DFT results

rock-salt manganese monoxide by vdW-DF-cx (remark: in its own antiferromagnetic order) → magnetic moment 0.00 μB/formula unit
cubic TaCoNiTi [F-43m, No. 216] by LDA → total magnetic moment 0.00 μB/formula unit
tetragonal HfTi5Te2 [P-4m2, No. 115] by r²SCAN+rVV10 (remark: the magnetic order is undecided) → total spin moment 0.00 μB per formula unit
Mg2Sc2Co [I4/mmm] by SOGGA11 (remark: other calculations of this phase find no net moment) → net magnetic moment 0.63 μB per formula unit
rhombohedral Ba2CaCu2Si2 [R-3m, No. 166] by r²SCAN+rVV10 (remark: the magnetic order is undecided) → net moment per formula unit 0.82 μB
tetragonal HfTaMn2 [P4/mmm, No. 123] by BEEF-vdW → net magnetic moment 0.42 μB per formula unit
triclinic Fe9Si13O29(OH)9N [P1, No. 1] by r²SCAN+U+rVV10 (remark: the magnetic order is undecided) → net magnetic moment 36.00 μB/formula unit
tetragonal CoIrSi4 [I41/amd, No. 141] by PBEsol → net magnetic moment 0.00 μB per formula unit
SrNiSi3 [I4mm] by r²SCAN → net moment per formula unit 0.00 μB
monoclinic Cu2MgSiTe3S [Cm, No. 8] by r²SCAN+rVV10 → total magnetic moment 0.00 μB/formula unit
A15 V3Si [Pm-3n] by PBE0 → total spin moment per formula unit 0.00 μB
orthorhombic ZrTaNbMoS8 [Pmm2, No. 25] by r²SCAN+D3(BJ) (remark: doubtful; another spin order may be lower) → net moment per formula unit 0.92 μB